With MS0, we obtain for Bi2O6SbY6 (space group Fmmm) (remark: doubtful: it includes the strain energy of another functional's geometry) a formation enthalpy of -2.91 eV per atom.
With r2SCAN+U, we obtain for BaCu4O17P4Ti (space group P4212) a formation enthalpy of -2.28 eV per atom.